compound; space group; theory; interband ε2 (0.5 eV); interband ε2 (0.75 eV); interband ε2 (1 eV); interband ε2 (1.25 eV); interband ε2 (1.5 eV); interband ε2 (2 eV)
LaYSe2; #160; r²SCAN+rVV10; 18; 55; 44; 26; 11; 4.0
CaLaRh2Al4; #38; r2SCAN meta-GGA; 80; 48; 35; 27; 18; 12